DFT results

Formula  Space group  System  Functional  Remark  Surface energy [J/m2]
monoclinic TiHf₂N₂  C2/m, monoclinic  (010)-oriented surface  r²SCAN  -  1.77
Fe6Ga2B  Fm-3m  (110) surface  r²SCAN  -  2.04
RuBe3  Pmma  (211) surface  r²SCAN  may be polar  2.86
triclinic AlInCu₂Se₃S  P1, triclinic  (111̄)-oriented surface  r²SCAN  -  0.47
orthorhombic ordered AgTe₀.₅S₁.₅  Cmc2₁, orthorhombic  (100)-oriented surface, S termination above Ag  r2SCAN+rVV10  -  0.23
NiB  Cmcm  (010) surface, no spin  r²SCAN  -  1.96
CdZnS2  Pmc21  (010) surface, 6.9 Å film  BEEF-vdW  doubtful: it includes the strain energy of another functional's geometry  0.42
stannite CdCu₂GeS₄  -  (100)-oriented surface, 8.2 Å thick film  PET-OMat-S+D3(BJ) (machine-learned potential)  -  1.05